Calculated properties

crystal  space group  theory  ratio of the lowest phonon gap's upper edge to its lower (1 if there is no gap) by HSE06  zero-point energy by HSE06 [meV per atom]  vibrational entropy at 298 K by HSE06 [J/(mol K)]  harmonic heat capacity at 298 K by HSE06 [J/(mol K)]
monoclinic CaMgO8W2  C2/m, monoclinic  harmonic phonons in HSE06 (as a correction to r2SCAN's)  1.71  71.9  257  222